DFT results

Zr2HfN3 (P-3m1, no. 164)
functional: DFT-r2SCAN
remark: metallic, and in good metals electrons carry most of the heat
κ_e (Wiedemann–Franz, 300 K): 43 W/(m K)
ratio of bulk modulus to shear modulus: 1.69
longitudinal acoustic velocity: 7.15 km s⁻¹
sound velocity v_T (shear mode): 4.12 km s⁻¹
average speed of sound: 4.57 km s⁻¹
Debye temperature T_D: 596 K
minimum lattice thermal conductivity: 1.6 W/(m K)

AlHf4C2Se (P-6m2, no. 187)
functional: DFT (LDA)
computed band gap: 0.0 eV

2H-WS2 (P63/mmc, no. 194), Mo_W-Vac_W complex
functional: DFT-r2SCAN
charge-state transition level (0/-1) referenced to the VBM: 0.03 eV
charge-state transition level (-1/-2) referenced to the VBM: 0.61 eV

InYBa2Se5 (Cmc21, no. 36), holes
functional: r²SCAN + spin-orbit coupling
300 K Seebeck coefficient when doped to 1e+18 carriers per cubic centimeter: 484 μV/K
300 K Seebeck coefficient when doped to 1e+19 carriers per cubic centimeter: 292 μV/K
300 K Seebeck coefficient when doped to 1e+20 carriers per cubic centimeter: 136 μV/K
300 K Seebeck coefficient when doped to 1e+21 carriers per cubic centimeter: 42 μV/K